First-principles data

With r²SCAN+U+rVV10 shifted to the HSE06 gap, we obtain for CsRb2FeCl5 (space group I4/mcm, no. 140) an ordinary-ray index of refraction at a wavelength of 589 nm of 1.67 and a c-axis refractive index at 589 nm of 1.68.
With r²SCAN+rVV10 shifted to the HSE06 gap, we obtain for BaMnSbF (space group P4/nmm) an ordinary-ray index of refraction at a wavelength of 589 nm of 3.20 and a c-axis refractive index at 589 nm of 2.93.
With r²SCAN+rVV10 shifted to the HSE06 gap, we obtain for FrK2Au3Sb2 (space group R-3m, no. 166) an ordinary-ray index of refraction at a wavelength of 589 nm of 4.42 and a c-axis refractive index at 589 nm of 4.65.
With r²SCAN shifted to the HSE06 gap, we obtain for CsCr3Se3 (space group P63/m, no. 176) an ordinary-ray index of refraction at a wavelength of 589 nm of 2.65 and a c-axis refractive index at 589 nm of 2.15.